Simulation summary

When 193Ir Mössbauer spectroscopy of lanthanum iridium copper germanide (La2Ir4CuGe3) in P-4m2 is calculated with DFT (r2SCAN), the average isomer shift relative to Ir metal is 0.23 mm/s.
When 193Ir Mössbauer spectroscopy of calcium iridium antimonide (CaIr2Sb2) in P4/nmm is calculated with DFT (r2SCAN), the average isomer shift relative to Ir metal is -0.61 mm/s.
We ran DFT (r2SCAN) on the 193Ir Mössbauer spectrum of NiIr5Zn6 in Cmmm and found that its average isomer shift relative to Ir metal is -1.09 mm/s.
When 193Ir Mössbauer spectroscopy of iridium copper boride (Ir4CuB3) in Pmmm is calculated with DFT (r2SCAN), the average isomer shift relative to Ir metal is -0.45 mm/s.
When the 193Ir Mössbauer spectrum of Ni3Ir13 in Amm2 is calculated with DFT (r2SCAN), the average isomer shift relative to Ir metal is 0.19 mm/s.